Simulation summary

| formula | symmetry | method | result |
|---|---|---|---|
| V₂AlC(101̄0) on PtSb(101̄0) | - | r²SCAN+rVV10 | work of separation per unit area 1.34 J m⁻²; shortest interatomic distance across the interface 2.56 Å; Φ(film) − Φ(substrate) -0.252 eV |
| Hf₃ZrPd₄Ge₄ | Pm | DFT (r2SCAN) | shortest bond length from Hf to its first coordination sphere 2.753 Å; maximum first-shell bond length around hafnium 3.487 Å |
| Na₄LiVCl₈ | Cmmm | r²SCAN+U | E_above_hull 3 meV atom⁻¹; volumetric mass density 2.15 g/cc |
| Hf₃CuZn₁₂ | P4/mmm | DFT (r2SCAN) | Fermi-level density of states 0.33 per eV per atom |